- LiCu2BP2O8(OH)2 (C2/c): r2SCAN meta-GGA elastic tensor component C11 121 GPa, elastic tensor component C12 20.1 GPa, elastic tensor component C13 48.5 GPa, elastic tensor component C22 125 GPa, elastic tensor component C23 43.7 GPa, elastic tensor component C33 174 GPa